Simulation summary

Crystal & Space group & Theory & Interband ε2 at 0.5 eV & Interband ε2 at 0.75 eV & Interband ε2 at 1 eV & Interband ε2 at 1.25 eV & Interband ε2 at 1.5 eV & Interband ε2 at 2 eV \\
\hline
ordered Ba₀.₅Ca₀.₅Ag₅ & Pmmm & DFT (r2SCAN) & 78 & 32 & 22 & 17 & 14 & 6.4 \\